Simulation summary

- CsSnP (P4/nmm): PBEsol stiffness matrix element C13 4.17 GPa, stiffness matrix element C33 36.07 GPa, stiffness matrix element C44 3.95 GPa, Poisson's ratio from the Hill-averaged bulk and shear moduli 0.247, longitudinal sound speed in the polycrystalline material 2.333 km s⁻¹, polycrystalline transverse sound velocity 1.352 km s⁻¹
- hexagonal AgAu (P-6m2, No. 187): EAM (force field) mean atomic volume 16.8 Å³ per atom
- CaEuBeO3 (C2/m): r2SCAN density 5.29 g/cm³, E_hull (compound itself excluded from the hull) 113 meV per atom, E_coh 5.73 eV/atom
- tetragonal Al2NiRh (P4/mmm, No. 123): PBEsol (remark: without LO-TO splitting) ω_max(Γ) 402 cm-1
- tetragonal MoCs2F6 (I4/mmm, No. 139): r²SCAN+U heat of formation -3.00 eV/atom
- Fe4Co2AgAu (Pmmm), 1 + 1 superlattice: PBE density of states N(E) averaged over approximately EF ± 0.4 eV 0.825 states/eV per atom, spin polarisation near the Fermi level -57.06 %, largest local magnetic moment (spin contribution) 2.703 Bohr magnetons
- tetragonal TiGePo (P4/nmm, No. 129): PBEsol resistivity of a square wire of width 8 nm at room temperature 38.1 μΩ cm
- monoclinic Rb2Si3B2O10 (Cc, No. 9): r2SCAN density 3.25 g/cm³, E_hull (compound itself excluded from the hull) 20 meV per atom, E_coh 6.10 eV/atom